Simulation summary

Ag2BaSiSe4 (I222, orthorhombic), free carriers (electrons) by r²SCAN + SOC (remark: The undoped crystal's own electrons and holes change the coefficient by 10 μV/K or more up to 10¹⁸ per cm³ at 900 K, and the second set's often at heavier doping and lower temperature too. Those values hang on the gap, and on giving electrons and holes the same relaxation time. r2SCAN usually makes a gap too narrow. HSE06 gives these bands a gap of 1.23 eV) -> Seebeck coefficient at 900 K and a carrier concentration of 1e+18 cm⁻³ -455 μV/K, Seebeck coefficient at 900 K and a carrier concentration of 1e+19 cm⁻³ -296 μV/K, Seebeck coefficient at 900 K and a carrier concentration of 1e+20 cm⁻³ -149 μV/K
CuPS3 (P4_2/mnm, tetragonal), free carriers (electrons) by r²SCAN + SOC (remark: The undoped crystal's own electrons and holes change the coefficient by 10 μV/K or more up to 10¹⁸ per cm³ at 900 K, and the second set's often at heavier doping and lower temperature too. Those values hang on the gap, and on giving electrons and holes the same relaxation time. r2SCAN usually makes a gap too narrow) -> Seebeck coefficient at 900 K and a carrier concentration of 1e+18 cm⁻³ -704 μV/K, Seebeck coefficient at 900 K and a carrier concentration of 1e+19 cm⁻³ -573 μV/K, Seebeck coefficient at 900 K and a carrier concentration of 1e+20 cm⁻³ -375 μV/K, Seebeck coefficient at 900 K and a carrier concentration of 1e+21 cm⁻³ -175 μV/K
Rb2Sr(SeO4)2 (R-3m), holes by r²SCAN + SOC (remark: The holes are so heavy that they may hop rather than move in bands, which the calculation assumes) -> Seebeck coefficient at 900 K and a carrier concentration of 1e+18 cm⁻³ 906 μV/K, Seebeck coefficient at 900 K and a carrier concentration of 1e+19 cm⁻³ 708 μV/K, Seebeck coefficient at 900 K and a carrier concentration of 1e+20 cm⁻³ 510 μV/K, Seebeck coefficient at 900 K and a carrier concentration of 1e+21 cm⁻³ 312 μV/K
InIrRuTi (F-43m, cubic), free carriers (electrons) by r²SCAN + SOC (remark: The undoped crystal's own electrons and holes change the coefficient by 10 μV/K or more up to 10²¹ per cm³ at 300 K, up to 10²¹ at 600 K and up to 10²¹ at 900 K, and the second set's often at heavier doping and lower temperature too. Those values, of which some even have their sign reversed, hang on the overlap, and on giving electrons and holes the same relaxation time. HSE06 gives these bands a gap of 0.26 eV) -> Seebeck coefficient at 900 K and a carrier concentration of 1e+18 cm⁻³ 9 μV/K, Seebeck coefficient at 900 K and a carrier concentration of 1e+19 cm⁻³ 7 μV/K, Seebeck coefficient at 900 K and a carrier concentration of 1e+20 cm⁻³ -8 μV/K, Seebeck coefficient at 900 K and a carrier concentration of 1e+21 cm⁻³ -93 μV/K
Zn3CdO4 (P3m1, trigonal), free carriers (electrons) by r²SCAN + SOC (remark: The undoped crystal's own electrons and holes change the coefficient by 10 μV/K or more up to 10¹⁸ per cm³ at 900 K, and the second set's often at heavier doping and lower temperature too. Those values hang on the gap, and on giving electrons and holes the same relaxation time. r2SCAN usually makes a gap too narrow. HSE06 gives these bands a gap of 1.70 eV) -> Seebeck coefficient at 900 K and a carrier concentration of 1e+18 cm⁻³ -285 μV/K, Seebeck coefficient at 900 K and a carrier concentration of 1e+19 cm⁻³ -218 μV/K, Seebeck coefficient at 900 K and a carrier concentration of 1e+20 cm⁻³ -87 μV/K
KPO2F2 (Pnma), holes by HSE06 + SOC (remark: The holes are so heavy that they may hop rather than move in bands, which the calculation assumes) -> Seebeck coefficient at 900 K and a carrier concentration of 1e+18 cm⁻³ 826 μV/K, Seebeck coefficient at 900 K and a carrier concentration of 1e+19 cm⁻³ 628 μV/K, Seebeck coefficient at 900 K and a carrier concentration of 1e+20 cm⁻³ 429 μV/K, Seebeck coefficient at 900 K and a carrier concentration of 1e+21 cm⁻³ 228 μV/K
SrBa2O3 (Immm, orthorhombic), mobile holes (h⁺) by r²SCAN + SOC -> Seebeck coefficient at 900 K and a carrier concentration of 1e+18 cm⁻³ 798 μV/K, Seebeck coefficient at 900 K and a carrier concentration of 1e+19 cm⁻³ 600 μV/K, Seebeck coefficient at 900 K and a carrier concentration of 1e+20 cm⁻³ 402 μV/K, Seebeck coefficient at 900 K and a carrier concentration of 1e+21 cm⁻³ 205 μV/K
famatinite Cu3SbS4 (I-42m, tetragonal), mobile holes (h⁺) by r²SCAN + SOC (remark: The undoped crystal's own electrons and holes change the coefficient by 10 μV/K or more up to 10²¹ per cm³ at 300 K, up to 10²¹ at 600 K and up to 10²¹ at 900 K, and the second set's often at heavier doping and lower temperature too. Those values hang on the overlap, and on giving electrons and holes the same relaxation time. r2SCAN can close a real gap. HSE06 gives these bands a gap of 0.43 eV) -> Seebeck coefficient at 900 K and a carrier concentration of 1e+18 cm⁻³ 48 μV/K, Seebeck coefficient at 900 K and a carrier concentration of 1e+19 cm⁻³ 49 μV/K, Seebeck coefficient at 900 K and a carrier concentration of 1e+20 cm⁻³ 57 μV/K, Seebeck coefficient at 900 K and a carrier concentration of 1e+21 cm⁻³ 96 μV/K
Cs3BAs2 (C2/c, monoclinic), free carriers (electrons) by r²SCAN + SOC -> Seebeck coefficient at 900 K and a carrier concentration of 1e+18 cm⁻³ -675 μV/K, Seebeck coefficient at 900 K and a carrier concentration of 1e+19 cm⁻³ -477 μV/K, Seebeck coefficient at 900 K and a carrier concentration of 1e+20 cm⁻³ -282 μV/K, Seebeck coefficient at 900 K and a carrier concentration of 1e+21 cm⁻³ -102 μV/K
SnSiO3 (R-3, rhombohedral), mobile holes (h⁺) by r²SCAN + SOC -> Seebeck coefficient at 900 K and a carrier concentration of 1e+18 cm⁻³ 535 μV/K, Seebeck coefficient at 900 K and a carrier concentration of 1e+19 cm⁻³ 338 μV/K, Seebeck coefficient at 900 K and a carrier concentration of 1e+20 cm⁻³ 158 μV/K
Ta2MgO6 (Pbcn, orthorhombic), mobile holes (h⁺) by HSE06 + SOC (remark: The holes are so heavy that they may hop rather than move in bands, which the calculation assumes) -> Seebeck coefficient at 900 K and a carrier concentration of 1e+18 cm⁻³ 875 μV/K, Seebeck coefficient at 900 K and a carrier concentration of 1e+19 cm⁻³ 677 μV/K, Seebeck coefficient at 900 K and a carrier concentration of 1e+20 cm⁻³ 478 μV/K, Seebeck coefficient at 900 K and a carrier concentration of 1e+21 cm⁻³ 281 μV/K
Zr2Sr3O7 (I4/mmm, tetragonal), free carriers (electrons) by r²SCAN + SOC -> Seebeck coefficient at 900 K and a carrier concentration of 1e+18 cm⁻³ -609 μV/K, Seebeck coefficient at 900 K and a carrier concentration of 1e+19 cm⁻³ -411 μV/K, Seebeck coefficient at 900 K and a carrier concentration of 1e+20 cm⁻³ -220 μV/K, Seebeck coefficient at 900 K and a carrier concentration of 1e+21 cm⁻³ -70 μV/K
Na2SnGe2O8H2 (P-1, triclinic), free carriers (electrons) by HSE06 + SOC -> Seebeck coefficient at 900 K and a carrier concentration of 1e+18 cm⁻³ -523 μV/K, Seebeck coefficient at 900 K and a carrier concentration of 1e+19 cm⁻³ -326 μV/K, Seebeck coefficient at 900 K and a carrier concentration of 1e+20 cm⁻³ -146 μV/K
C16H16N2O10Zn (P1), electrons by r²SCAN + SOC -> Seebeck coefficient at 900 K and a carrier concentration of 1e+18 cm⁻³ -713 μV/K, Seebeck coefficient at 900 K and a carrier concentration of 1e+19 cm⁻³ -515 μV/K, Seebeck coefficient at 900 K and a carrier concentration of 1e+20 cm⁻³ -316 μV/K, Seebeck coefficient at 900 K and a carrier concentration of 1e+21 cm⁻³ -111 μV/K
La3SbO7 (Cmcm, orthorhombic), mobile holes (h⁺) by r²SCAN + SOC -> Seebeck coefficient at 900 K and a carrier concentration of 1e+18 cm⁻³ 764 μV/K, Seebeck coefficient at 900 K and a carrier concentration of 1e+19 cm⁻³ 566 μV/K, Seebeck coefficient at 900 K and a carrier concentration of 1e+20 cm⁻³ 368 μV/K, Seebeck coefficient at 900 K and a carrier concentration of 1e+21 cm⁻³ 176 μV/K
Ga2CuAgTe2Se2 (C2, monoclinic), mobile holes (h⁺) by r²SCAN + SOC (remark: The undoped crystal's own electrons and holes change the coefficient by 10 μV/K or more up to 10¹⁸ per cm³ at 600 K and up to 10¹⁹ at 900 K, and the second set's often at heavier doping and lower temperature too. Those values, of which some even have their sign reversed, hang on the gap, and on giving electrons and holes the same relaxation time. r2SCAN usually makes a gap too narrow. HSE06 gives these bands a gap of 1.07 eV) -> Seebeck coefficient at 900 K and a carrier concentration of 1e+18 cm⁻³ -82 μV/K, Seebeck coefficient at 900 K and a carrier concentration of 1e+19 cm⁻³ 419 μV/K, Seebeck coefficient at 900 K and a carrier concentration of 1e+20 cm⁻³ 281 μV/K, Seebeck coefficient at 900 K and a carrier concentration of 1e+21 cm⁻³ 134 μV/K